compound  space group  functional  remark  result
Au5GaSb  No. 123  MACE-MPA-0 (machine-learned potential)  -  conventional cell volume (Z = 1) 137.4 Å³
PrNiB2  No. 38  MACE-MPA-0 (machine-learned potential)  not the ground state; doubtful: it relaxed to a cell whose proportions differ from the given one's by over 8%  conventional cell volume 118.3 Å³; number of atoms in the cell 8
CuGaSTe  No. 9  PBEsol  -  conventional cell volume (Z = 4) 357.6 Å³; volume per atom 22.35 Å³
MnCo5Ga6  Immm  r2SCAN  doubtful  conventional cell volume 289.5 Å³; number of formula units Z 2
SnWS3Se  No. 156  rev-vdW-DF2  -  conventional cell volume (Z = 1) 127.8 Å³; volume per atom 21.30 Å³
Ba3Pr2UAs6  No. 12  r2SCAN+rVV10  -  conventional cell volume 737.8 Å³; number of formula units Z 2
Pb3CdSe4  No. 38  rev-vdW-DF2  -  conventional cell volume 443.4 Å³; number of atoms in the cell 16
Nb3N  R-3c  PET-MAD-S 1.6 (machine-learned potential)  -  conventional cell volume (hexagonal axes, 24 atoms) 359.8 Å³
Na2TlPSe4  No. 121  r2SCAN-L  -  conventional cell volume (Z = 2) 454.1 Å³
CdZn4SSe4  I-4m2  GAM  -  conventional cell volume 503.6 Å³; number of formula units Z 2
Li2CoF5  C2/c  PBE+U  -  conventional cell volume (32 atoms) 342.1 Å³; volume per atom 10.69 Å³
BiTeSe  C2/m  PBEsol  -  conventional cell volume (Z = 4) 356.9 Å³
Al11O15N  No. 1  HSE06  -  conventional cell volume (27 atoms) 247.1 Å³; volume per atom 9.150 Å³
CdPt2Ga  No. 69  rev-vdW-DF2  -  conventional cell volume 257.6 Å³; number of formula units Z 4; volume per atom 16.10 Å³
CsCl-type LuIr  -  PET-OMat (a learned potential that was trained on PBE), at its own relaxed structure and not DFT's  -  conventional cell volume (2 atoms) 37.70 Å³
CuZnO2  No. 12  r2SCAN+U  -  conventional cell volume (Z = 2) 79.44 Å³; volume per atom 9.930 Å³